Calculated properties

Calculations on HSe₂V (R3m) with r²SCAN+rVV10 yield a vertical distance between the top and bottom atoms of a layer of 3.35 Å, a relaxation strain of the exfoliated layer of 0.0 %, a stacking period per layer in the parent crystal of 6.63 Å and a shortest interlayer contact of 3.77 Å.
With r²SCAN+rVV10, we obtain for F₄H₃NZr (P-1) a vertical distance between the top and bottom atoms of a layer of 7.07 Å, a stacking period per layer in the parent crystal of 7.61 Å and a shortest interlayer contact of 1.91 Å.
With r²SCAN+rVV10, we obtain for FIn (Pbcm) a vertical distance between the top and bottom atoms of a layer of 3.17 Å, a stacking period per layer in the parent crystal of 5.93 Å and a shortest interlayer contact of 3.62 Å.
Calculations on BiPS₄ (P2₁/c) with r²SCAN+rVV10 yield a vertical distance between the top and bottom atoms of a layer of 5.36 Å, a stacking period per layer in the parent crystal of 7.02 Å and a shortest interlayer contact of 3.56 Å.
With r²SCAN+rVV10, we obtain for Nb2PTe2 (R-3m) a vertical distance between the top and bottom atoms of a layer of 6.36 Å, a relaxation strain of the exfoliated layer of 0.0 %, a stacking period per layer in the parent crystal of 9.89 Å and a shortest interlayer contact of 4.12 Å.
With r²SCAN+rVV10, we obtain for ScGeSe3 (Cmc21) a vertical distance between the top and bottom atoms of a layer of 6.39 Å, a stacking period per layer in the parent crystal of 9.46 Å and a shortest interlayer contact of 3.72 Å.